Simulation summary

HISS run on orthorhombic C3Si2 (Imm2) finished: unit cell volume (20 atoms) = 185.7 Å³, volume per atom = 9.284 Å³